First-principles data

According to r2SCAN, Sr3CoON2 in P4/mmm has a distance to the convex hull of 8 meV per atom, an energy of cohesion of 4.55 eV/atom and a ρ<sub>calc</sub> of 4.78 g/cm^3.

At the r2SCAN level, K<sub>2</sub>MgZrMo<sub>4</sub>O<sub>16</sub> in C2/m shows a distance to the convex hull of 1 meV per atom, an energy of cohesion of 5.68 eV/atom and a ρ<sub>calc</sub> of 3.34 g/cm^3.

At the r2SCAN+rVV10 level, LaSnBr5 in P21/m shows a distance to the convex hull of 72 meV per atom, an energy of cohesion of 3.76 eV/atom, a ρ<sub>calc</sub> of 4.70 g/cm^3 and a SOC-corrected formation energy of -1.593 eV/atom.

At the r2SCAN level, Gd2MgTiO6 in P21/c shows a distance to the convex hull of 0.0 meV per atom, an energy of cohesion of 6.68 eV/atom and a ρ<sub>calc</sub> of 6.95 g/cm^3.

According to r2SCAN, AgCu4(PO4)3 in C2/c has a distance to the convex hull of 10 meV per atom, an energy of cohesion of 4.73 eV/atom and a ρ<sub>calc</sub> of 4.74 g/cm^3.

According to r2SCAN, SrTiSiO5 in C2/c has a distance to the convex hull of 4 meV per atom, an energy of cohesion of 6.47 eV/atom and a ρ<sub>calc</sub> of 4.15 g/cm^3.

At the r2SCAN+U level, tavorite-type LiV(PO<sub>4</sub>)F shows a distance to the convex hull of 0.0 meV per atom and a ρ<sub>calc</sub> of 3.26 g/cm^3.

At the r2SCAN+rVV10 level, CsTl<sub>2</sub>AgCl<sub>4</sub> in Cmcm shows a distance to the convex hull of 39 meV per atom, an energy of cohesion of 3.07 eV/atom, a ρ<sub>calc</sub> of 5.08 g/cm^3 and a SOC-corrected formation energy of -1.283 eV/atom.